| formula | symmetry | functional | energy above hull (E<sub>hull</sub>) [meV atom⁻¹] | cohesive energy per atom [eV per atom] | density of states at the Fermi level [per eV per atom] | bare linear specific-heat coefficient γ<sub>b</sub> [mJ/(mol K²)] | density [g/cm³] | formation energy E<sub>f</sub> calculated with spin–orbit coupling (SOC) [eV per atom] |
|---|---|---|---|---|---|---|---|---|
| Pt<sub>3</sub>Se<sub>2</sub> | R32 | DFT (r2SCAN) | 242 | 4.51 | 0.42 | 4.95 | 13.11 | -0.053 |